[r2SCAN] Ag2 O4 Te1 (#12), at 600 K: lattice component of thermal conductivity (κl) = 2.3 W/(m K), lattice thermal conductivity without isotope scattering = 2.3 W/(m K), phonon thermal conductivity for a grain size of 100 nm = 2.1 W/(m K), lattice heat diffusivity = 0.79 mm²/s, CV/V = 2.89 MJ/(m³ K), heat-capacity-weighted anharmonic linewidth-to-frequency ratio in percent = 6.6
[r²SCAN+U] Ba1 Ni1 O5 Tb2 (#71), at 300 K: lattice component of thermal conductivity (κl) = 3.3 W/(m K), lattice thermal conductivity without isotope scattering = 3.3 W/(m K), phonon thermal conductivity for a grain size of 100 nm = 2.7 W/(m K), lattice heat diffusivity = 1.3 mm²/s, CV/V = 2.52 MJ/(m³ K), heat-capacity-weighted anharmonic linewidth-to-frequency ratio in percent = 4.5